Computed values

[r²SCAN+rVV10] C12H10BrCuN6 [P-1, no. 2]: CBM effective mass = 2.20 m₀
[r²SCAN] Al2Ga2InAs5 [R3m, no. 160]: CBM effective mass = 0.07 m₀